Simulation summary

Formula; Space group; Case; Functional; Remark; Result
B1 MgTe; -; -; TM; -; median energy of the optical transitions 4.437 eV
Ho4AlS2; Cmcm; compare: mixture; BEEF-vdW; -; "formation energy in BEEF-vdW -1.238 eV per atom; spread of the formation energy over BEEF-vdW's ensemble 0.121 eV per atom; spread of the energy above the mixture of its competing phases 12 meV per atom; share of the ensemble in which it lies below the mixture of its competing phases 7 %"
Pm-3m SrMg(110) on P4/nmm LiOH(001); -; -; r2SCAN+rVV10; -; "shortest distance across 2.61 Å; interface dipole 2.40 eV"
Ga (010)/single-layer WS2 junction; -; -; r2SCAN+rVV10; -; "unrelaxed work of separation 0.353 J/m²; spacing 3.10 Å; work function of the contact 4.80 eV"
CaAg2O4; I41/a; Nd dopant on a Ca site (NdCa), host decomposition products as atomic reservoirs; r2SCAN with HSE06 band edges; further charges may be stable; formation energy with Fermi level at valence band top (charge +1) -2.17 eV
Ga4SbBi3; R3m; +1.12% shear strain between [1-100] and [0001]; r2SCAN meta-GGA; doubtful: the differences between the cells may be largely numerical noise or rounding; "shortest distance from Ga to its first shell of neighbours 2.664 Å; longest distance from Ga to its first shell of neighbours 2.751 Å"
CoVO4; Cmcm; at 600 K; r2SCAN+U; -; "median free path (heat carriers) 36 nm; median speed (heat carriers) 3.8 km/s; median lifetime (heat carriers) 8.4 ps"
double perovskite Ca2InTaO6; -; -; r2SCAN+rVV10; -; "density 6.33 g/cm³; energy above competing phases -15 meV/atom; cohesive energy 6.29 eV/atom"